[PBEsol] Gd3Ag3Si2Ge in P-62m: unit cell volume = 179.3 Å³, number of formula units Z = 1, volume per atom = 19.93 Å³
[r2SCAN+U] CsMnCrI6 in C2: unit-cell volume (Z = 2) = 744.1 Å³, volume per atom = 41.34 Å³
[r2SCAN+U] CoO in No. 166: cell volume (hexagonal axes, 12 atoms) = 137.6 Å³
[r2SCAN+rVV10] Cs6OSe2 in Fm-3m: unit cell volume = 1333 Å³, number of atoms in the cell = 36
[rev-vdW-DF2] W4S4Se3Te in Pm: volume of the conventional unit cell = 239.5 Å³, number of formula units Z = 1
[SevenNet-l3i5 (machine-learned potential)] MnFe2PdCo2 in P4mm: unit cell volume (Z = 1) = 73.25 Å³, volume per atom = 12.21 Å³
[r2SCAN] GaNb2O5 in P-1: unit cell volume (16 atoms) = 267.7 Å³
[r2SCAN] Ru3H in No. 182: unit cell volume (8 atoms) = 85.36 Å³
[mBEEF] Al2Sc3N5 in C2/m: unit-cell volume (20 atoms) = 205.1 Å³
[r2SCAN] Al8NP7 in No. 115: unit cell volume (16 atoms) = 302.6 Å³, volume per atom = 18.92 Å³
[PBEsol] NiRuV2Si2 in No. 160: cell volume V (hexagonal axes) = 254.8 Å³, number of atoms in the cell = 18
[rSCAN] Al4ZnMgO8 in No. 216: unit cell volume = 524.8 Å³, number of formula units Z = 4
[r2SCANh] Bi16Zr7TiO40 in Cm: unit cell volume = 1687 Å³, number of atoms in the cell = 128
[BEEF-vdW] Pd4Mn3 in No. 12 (remark: not the ground state): unit-cell volume = 221.6 Å³, number of formula units Z = 2, volume per atom = 15.83 Å³
[TM] BiGa2Sb in No. 115: unit-cell volume = 118.6 Å³, number of atoms in the cell = 4, volume per atom = 29.65 Å³
[r2SCAN+rVV10] BaTl2Se2 in No. 166: volume of the conventional unit cell (hexagonal axes, Z = 3) = 499.9 Å³
[PET-MAD-S 1.6 (machine-learned potential)] HgCd3Se4 in No. 6: volume of the conventional unit cell (8 atoms) = 232.7 Å³, volume per atom = 29.08 Å³
[r2SCAN+rVV10] Mg4Te3S in Pmm2: unit-cell volume (8 atoms) = 242.2 Å³
[EAM (force field)] Co3Ti in No. 139: cell volume V (Z = 2) = 101.0 Å³
[MEAM (force field)] CoFe2Mn in No. 10: unit cell volume (Z = 1) = 46.52 Å³, volume per atom = 11.63 Å³
[PBE] Y2AlInN4 in I-4m2: unit-cell volume = 208.5 Å³, number of formula units Z = 2
[PBEsol] GaAu in No. 62: unit-cell volume (8 atoms) = 139.0 Å³
[PBE] Al2Ga3ScN6 in No. 8: cell volume V = 284.2 Å³, number of formula units Z = 2
[r2SCAN+rVV10] Au6Si in No. 166: unit cell volume (hexagonal axes) = 358.3 Å³, number of atoms in the cell = 21
[r2SCAN+U] Mn3Pb2O8 in No. 12: unit cell volume = 346.8 Å³, number of atoms in the cell = 26
[WC] diamond-cubic Ge in Fd-3m: conventional cell volume (8 atoms) = 184.1 Å³
[r2SCAN+rVV10] ScLiTe2 in No. 164: unit cell volume = 102.7 Å³, number of atoms in the cell = 4
[PBE] Ni13Ho4C4 in No. 65: volume of the unit cell = 537.6 Å³, number of formula units Z = 2
[PBE] L21 AlTaNi2: cell volume = 214.6 Å³, number of atoms in the cell = 16
[r2SCAN] Cu2HgSnS2Se2 in C2: unit cell volume (16 atoms) = 367.6 Å³, volume per atom = 22.97 Å³
[PBEsol] GaTlSe2 in No. 140: cell volume = 404.2 Å³, number of atoms in the cell = 16
[r2SCAN] CaF2 in No. 225: cell volume (12 atoms) = 160.9 Å³